Calculated properties

Task: estimate the r2SCAN+U shifted to the HSE06 gap result for Tl2VF5 (C2/c).
Answer: refractive index at 589 nm at 17° to the c axis 1.77, refractive index n at 15° from [100] (λ = 589 nm) 1.80 and refractive index for 589 nm light polarised parallel to the b-axis 1.83